When wurtzite GaSb is calculated with MS2 (remark: doubtful: it includes the strain energy of another functional's geometry), the energy relative to the zinc blende structure is 11.73 meV/atom.